First-principles data

Sr2AgAl [P4/mmm] by GGA-PBEsol => unit cell volume (Z = 1) 115.6 Å³
HfPtSe4 [P2/m] by PET-OMAD-S+D3(BJ) (machine-learned potential) => conventional cell volume 124.2 Å³, number of atoms in the cell 6
Ca2Ga2O5 [Ima2] by r²SCAN => volume of the conventional unit cell (Z = 4) 434.5 Å³, volume per atom 12.07 Å³
InSbTe2 [Cm] by PET-OMAD-S (machine-learned potential) => unit cell volume (Z = 2) 250.9 Å³